When pyrite-type palladium diarsenide is calculated with r2SCAN, the interband ε2 (0.5 eV) is 8.7, the interband ε2 (0.75 eV) is 33, the interband ε2 (1 eV) is 27, the interband ε2 (1.25 eV) is 37, the interband ε2 (1.5 eV) is 30 and the interband ε2 (2 eV) is 33.